Formula; Symmetry; Theory; La 5d partial density of states at the Fermi level per eV per La atom; La 4f partial density of states at the Fermi level per eV per La atom; Zr 4d partial density of states at the Fermi level per eV per Zr atom; In 5s partial density of states at the Fermi level per eV per In atom; In 5p partial density of states at the Fermi level per eV per In atom
intermetallic La3ZrIn12; P4/mmm, tetragonal; r2SCAN; 0.51; 0.12; 0.85; 0.089; 0.25